First-principles data

We ran r2SCAN meta-GGA on YMg3Co [P21/m, monoclinic] and found that its 4d orbital population per Y atom (occupied states) is 2.6, its occupied Y 4d band center relative to the Fermi level is -1.62 eV, its 3d orbital population per Co atom (occupied states) is 8.0 and its occupied Co 3d band center relative to the Fermi level is -1.64 eV.

When Sr2Pd2Ga [Fdd2] is calculated with r2SCAN meta-GGA, the ⟨V_Bader⟩(Sr) is 20.5 Å3, the ⟨V_Bader⟩(Pd) is 28.0 Å3 and the ⟨V_Bader⟩(Ga) is 24.4 Å3.

We ran HSE06 hybrid DFT on CsCl2F [Pnma, orthorhombic] and found that its computed E_g (direct) is 4.54 eV.

When Ag2Be17S18 [P-421m, tetragonal] is calculated with r2SCAN meta-GGA, the computed electronic band gap is 1.30 eV.

When FeB-type TiB is calculated with PET-OMat (a learned potential that was trained on PBE), at its own relaxed structure and not DFT's, the ΔH_f is -0.84 eV per atom. Measurements on TiB (Pnma) find a formation enthalpy of -38.3 kcal/mol (298 K, high-temperature equilibrium).

We ran r²SCAN+rVV10 on C8H14N2O9Sr [C2/c, monoclinic] and found that its valence-band separation E_v1 − E_v2 is 0.03 eV.

We ran r²SCAN+SOC on NbVMoSi [Ama2, orthorhombic] and found that its computed electronic band gap is 0.00 eV.

We ran r2SCAN meta-GGA on YNi4Sn2 [I4/mcm, tetragonal] and found that its real part of the dielectric constant at a wavelength of 633 nm is -0.65 and its imaginary part of the dielectric function at 633 nm is 14.

When BaV3O8 [P21/m, monoclinic] is calculated with r²SCAN+U, the √⟨u²⟩ per Cartesian component for Ba at 0 K is 0.043 angstrom, the √⟨u²⟩ per Cartesian component for V at 0 K is 0.039 angstrom and the √⟨u²⟩ per Cartesian component for O at 0 K is 0.066 angstrom.

We ran r²SCAN+U on AlCrV2O6 [R3, rhombohedral] and found that its C11 is 380 GPa, its C12 is 178 GPa, its C13 is 156 GPa, its C33 is 358 GPa, its C44 is 88.2 GPa and its C14 is -0.8 GPa.

When a phosphorus monovacancy in Mg2ZnP2 [P3m1, trigonal] (Wyck. 1a, frac. coords. 0 0 0.61) is calculated with r²SCAN with HSE06 band edges (remark: further charges may be stable), the acceptor ionization energy (0/−1) is 1.32 eV and the trap depth E_c − E_t (0/−1) is 0.33 eV.

We ran r²SCAN+U on UP2O7 [P1, triclinic] and found that its computed electronic band gap E_g in the nonpolar reference state is 1.86 eV.

When Hf2TaVGe2 [Immm] is calculated with MACE-MPA-0 (machine-learned potential) (remark: without LO-TO splitting), the maximum zone-center phonon frequency (no LO-TO splitting) is 285 cm^-1.

When In2Te2Se [I41md, tetragonal] is calculated with r²SCAN and r²SCAN+rVV10, the ω_LO,max is 234 cm^-1.

We ran r²SCAN+rVV10 on MgBi2 [P4/nmm, tetragonal] and found that its 6s orbital population per Bi atom (occupied states) is 1.9, its occupied Bi 6s band center relative to the Fermi level is -10.90 eV, its 6p orbital population per Bi atom (occupied states) is 3.6 and its occupied Bi 6p band center relative to the Fermi level is -2.59 eV.

We ran r²SCAN+rVV10 on a film of Pt2Ge3(001) (Pnma) on KErS2(0001) (R-3m) (remark: this method failed a lab check: work of separation) and found that its ideal work of separation (W_sep) is 0.34 J/m^2.

We ran vdW-DF2 on a (001)-oriented Au6Ag2Zn3 surface [C2/m, monoclinic] (slab thickness = 10.3 Å) (remark: doubtful: it includes the strain energy of another functional's geometry) and found that its surface energy γ is 0.30 J/m^2.

When Hf8Os7Au [Pm-3m, cubic] (spin polarisation off) is calculated with r2SCAN meta-GGA, the density is 17.69 g/cc, the cohesion energy is 7.64 eV per atom and the DOS at E_F is 0.323 per eV per atom.

We ran HSE06 hybrid DFT on TiMnIrSn [F-43m, cubic] and found that its computed electronic band gap is 1.26 eV.

We ran r2SCAN meta-GGA on Sr2Cu4Sb3As [P-4m2, tetragonal] and found that its unsigned quadrupole coupling constant (QCC) of As is 141 MHz and its frequency of the uppermost As NQR line is 70.4 MHz.

When CsK2Sb2Br9 [P-3m1, trigonal] is calculated with r²SCAN+rVV10 shifted to the HSE06 gap, the computed absorption onset energy minus bandgap is 0.06 eV, the photon energy hν at the 10 per micron onset of direct absorption is 2.68 eV, the α_direct at λ = 589 nm is 0.00 per μm and the photovoltaic efficiency limit of a 0.5 μm film from direct optical transitions is 15.0 %.

We ran r²SCAN+rVV10 on Na3YPa2Se6 [C2/m] and found that its total magnetic moment per atom is 0.00 μB/atom.

We ran r2SCAN meta-GGA on ZrPdZn4 [P6/mmm] and found that its ΔH_f is -0.39 eV per atom.

When Zr2Zn2Ga [C2/m, monoclinic] is calculated with r2SCAN meta-GGA, the average imaginary part of the interband relative permittivity (800–2500 nm) is 36.

We ran HSE06 hybrid DFT on a (10-4)-oriented KPrSiS4 surface [P21, monoclinic] (terminated by K (out of K2Pr2Si2) over S, a half layer of K2Pr2Si2, 2 S, S, S, S, 2 S, KPr2Si2 (out of K2Pr2Si2) and 2 S, from the bulk band edges) (remark: 4f levels left out) and found that its surface electron affinity χ is 1.11 eV.

We ran r2SCAN meta-GGA on Cs3NaRe6(CN)6S8 [Pmna] and found that its electron density-of-states effective mass is 6.2 m0, its effective density of states in the conduction band at room temperature is 3.9e+20 cm⁻³, its energy of the next conduction band above the lowest one is 0.00 eV, its m_h* is 26 m0, its hole DOS effective mass is 12 m0 and its effective density of states for holes at room temperature is 1.1e+21 cm⁻³.

When BaNiIrGa [R3m] is calculated with r2SCAN meta-GGA, the real part of the dielectric constant at a wavelength of 633 nm is -3.1 and the imaginary part of the dielectric function at 633 nm is 14.

When Sr2GeO4 [I4/mmm] is calculated with HSE06 hybrid DFT, the computed electronic band gap is 4.59 eV.

We ran r²SCAN shifted to the HSE06 gap on MgZrSe2 [P63/mmc, hexagonal] and found that its computed absorption onset energy minus bandgap is 0.68 eV, its photon energy hν at the 10 per micron onset of direct absorption is 1.54 eV, its α_direct at λ = 589 nm is 46 per μm and its photovoltaic efficiency limit of a 0.5 μm film from direct optical transitions is 12.3 %.

We ran r²SCAN+U on KTl2UI6 [R3, rhombohedral] (remark: without LO-TO splitting) and found that its maximum zone-center phonon frequency (no LO-TO splitting) is 114 cm^-1.

When Y2MnAl3 [R-3m, rhombohedral] is calculated with r2SCAN meta-GGA, the total magnetic moment per atom is 0.59 μB/atom.

We ran r²SCAN+rVV10 with HSE06 band edges on a TiO2(101) (I41/amd)/MgTi2O5(001) (Cmcm) heterostructure and found that its E_v(film) - E_v(substrate) is 0.11 eV and its E_c(film) - E_c(substrate) is -0.75 eV.